{"formula": "Zr3Pd12Al", "sg": "P4/mmm", "xc": "r²SCAN", "unscreened intraband plasma energy [eV]": 2.53, "lowest of the three principal unscreened plasma energies [eV]": 1.74, "lowest plasmon energy [eV]": 9.36, "solar energy absorption of an opaque layer [%]": 43, "luminous transmittance T_lum for a 10 nm thin film [%]": 9, "width of the hyperbolic frequency range [eV]": 0.00}
{"formula": "BaAl3", "sg": "Pmma", "xc": "r²SCAN", "unscreened intraband plasma energy [eV]": 4.09, "lowest of the three principal unscreened plasma energies [eV]": 2.45, "lowest plasmon energy [eV]": 11.42, "LSPR quality factor −ε′/ε″ (λ = 633 nm)": 0.10, "solar energy absorption of an opaque layer [%]": 38, "luminous transmittance T_lum for a 10 nm thin film [%]": 18}
{"formula": "YMgAg", "sg": "Pnma", "xc": "r²SCAN", "unscreened intraband plasma energy [eV]": 3.31, "lowest of the three principal unscreened plasma energies [eV]": 2.44, "lowest plasmon energy [eV]": 11.39, "LSPR quality factor −ε′/ε″ (λ = 633 nm)": 1.0, "solar energy absorption of an opaque layer [%]": 32, "luminous transmittance T_lum for a 10 nm thin film [%]": 38}
{"formula": "Pd7As2Te", "sg": "I4/mmm", "xc": "r²SCAN", "unscreened intraband plasma energy [eV]": 4.06, "lowest of the three principal unscreened plasma energies [eV]": 1.80, "lowest plasmon energy [eV]": 12.51, "LSPR quality factor −ε′/ε″ (λ = 633 nm)": 0.31, "solar energy absorption of an opaque layer [%]": 39, "luminous transmittance T_lum for a 10 nm thin film [%]": 35}
{"formula": "La-Pd-Al-Sn compound La2Pd4Al3Sn", "sg": "P-4m2", "xc": "r²SCAN", "unscreened intraband plasma energy [eV]": 4.23, "lowest of the three principal unscreened plasma energies [eV]": 2.93, "lowest plasmon energy [eV]": 12.16, "LSPR quality factor −ε′/ε″ (λ = 633 nm)": 0.73, "solar energy absorption of an opaque layer [%]": 36, "luminous transmittance T_lum for a 10 nm thin film [%]": 38}
{"formula": "barium lanthanum magnesium selenide (Ba3La3MgSe8)", "sg": "R-3m", "xc": "r²SCAN+rVV10", "unscreened intraband plasma energy [eV]": 2.05, "lowest plasmon energy [eV]": 0.88, "width of the transparent window on the high-energy side of the plasmon [eV]": 1.86, "solar energy absorption of an opaque layer [%]": 80, "luminous transmittance T_lum for a 10 nm thin film [%]": 90, "width of the hyperbolic frequency range [eV]": 0.00}
{"formula": "niobium germanide (NbGe2)", "sg": "Fddd", "xc": "r²SCAN", "unscreened intraband plasma energy [eV]": 3.70, "lowest of the three principal unscreened plasma energies [eV]": 2.75, "lowest plasmon energy [eV]": 19.23, "solar energy absorption of an opaque layer [%]": 45, "luminous transmittance T_lum for a 10 nm thin film [%]": 16, "width of the hyperbolic frequency range [eV]": 0.00}
{"formula": "LaAl3Ge2", "sg": "P63/mmc", "xc": "r²SCAN", "unscreened intraband plasma energy [eV]": 5.53, "lowest of the three principal unscreened plasma energies [eV]": 4.08, "lowest plasmon energy [eV]": 14.40, "LSPR quality factor −ε′/ε″ (λ = 633 nm)": 0.52, "solar energy absorption of an opaque layer [%]": 29, "luminous transmittance T_lum for a 10 nm thin film [%]": 20}